First-principles data

We ran GGA-PBEsol on hafnium molybdenum silicide (HfMoSi) [Pnma] and found that its unit cell volume is 194.0 Å³ and its number of formula units Z is 4.

We ran r2SCAN+U on potassium cobalt oxide (K₃Co₄O₈) [P4mm] and found that its unit cell volume (Z = 1) is 226.8 Å³.

When Ra2SrN2 [P-3m1] is calculated with r2SCAN+rVV10, the cell volume V is 134.2 Å³ and the number of formula units Z is 1.

We ran r²SCAN on HfZn2Sn [P4/mmm] and found that its cell volume V (4 atoms) is 71.16 Å³.

When Ti₃PoCl₇ [P3m1] is calculated with r2SCAN+U+rVV10, the cell volume is 290.0 Å³, the number of formula units Z is 1 and the volume per atom is 26.36 Å³.

When Ag₅FCl₄ [I4/mmm] is calculated with PET-MAD-S 1.6+D3(BJ) (machine-learned potential), the unit cell volume (Z = 2) is 419.3 Å³.

We ran HSE06+D3 on C₆H₁₈AlCl₃N₂ [Pnma] and found that its cell volume V is 1197 Å³ and its number of atoms in the cell is 120.

We ran GFN1-xTB (tight binding) on Al₃Ga₃AsP₅ [Cm] and found that its cell volume V is 528.5 Å³ and its number of formula units Z is 2.

We ran r²SCAN on AcSiO₂N [P2₁] and found that its unit cell volume is 150.3 Å³ and its number of formula units Z is 2.

When titanium manganese niobium oxide (TiMn₂NbO₈) [Cmmm] is calculated with r²SCAN (remark: not the ground state), the unit cell volume is 249.3 Å³ and the number of atoms in the cell is 24.

We ran MS2 on magnesium tungsten nitride (MgWN₂) [P6₃/mmc] and found that its conventional cell volume (Z = 2) is 76.74 Å³ and its volume per atom is 9.593 Å³.

When ruthenium boride (Ru₅B₂) [Cm] is calculated with r²SCAN, the unit cell volume (140 atoms) is 1620 Å³.

We ran HSE on Sn₆SSeTe₄ [Cm] and found that its cell volume (Z = 2) is 739.4 Å³.

We ran GGA-PBE on BaPbSr2Hf4O12 [I4/mmm] and found that its cell volume V (40 atoms) is 579.3 Å³ and its volume per atom is 14.48 Å³.

When neodymium tantalum oxide (NdTaO₄) [P2₁/c] is calculated with r²SCAN, the cell volume V is 318.0 Å³, the number of formula units Z is 4 and the volume per atom is 13.25 Å³.

We ran r2SCAN+rVV10 on Y4MgS7 [Cm] and found that its cell volume (Z = 2) is 524.9 Å³.